DFT results

the study of a defect (r²SCAN, against HSE06's band edges) run on HfAl2O5 (Cmcm, orthorhombic), P_i center finished: defect formation energy E_f (EF at midgap, most favorable chemical potentials) = 0.87 eV, midgap interstitial formation energy E_form relative to the elemental phase = 0.87 eV
the study of a defect (r²SCAN, against HSE06's band edges) run on Hf3GeO8 (P-1, triclinic), Cu_i center finished: defect formation energy E_f (EF at midgap, most favorable chemical potentials) = 2.28 eV, interstitial incorporation energy of copper from its elemental phase, with the Fermi level at the centre of the band gap = 2.28 eV
the study of a defect (r²SCAN, against HSE06's band edges) run on Bi4O4Se3 (Amm2, orthorhombic), Pb_Bi center finished: defect formation energy E_f (EF at midgap, most favorable chemical potentials) = -0.42 eV
the study of a defect (r²SCAN, against HSE06's band edges) run on InAl2P3 (Cmc21), V on Al's site finished: defect formation energy E_f (EF at midgap, most favorable chemical potentials) = 1.48 eV
the study of a defect (r²SCAN+rVV10, against HSE06's band edges) run on ordered CdTe0.875Se0.125 (F-43m, cubic), H_i center finished: defect formation energy E_f (EF at midgap, most favorable chemical potentials) = 1.66 eV
the study of a defect (r²SCAN, against HSE06's band edges) run on Al8SbAs7 (F-43m), Ni on Al's site finished: defect formation energy E_f (EF at midgap, most favorable chemical potentials) = 2.24 eV, formation energy of the defect on its preferred site (Fermi level at midgap, most favourable chemical potentials) = 2.24 eV
the study of a defect (r²SCAN+rVV10, against HSE06's band edges) run on InZnAsSe (R3m, rhombohedral), P_Se center finished: defect formation energy E_f (EF at midgap, most favorable chemical potentials) = 0.01 eV
the study of a defect (r²SCAN, against HSE06's band edges) run on ordered Hg0.25Zn0.75S (Pmn21, orthorhombic), P_S center finished: defect formation energy E_f (EF at midgap, most favorable chemical potentials) = 1.35 eV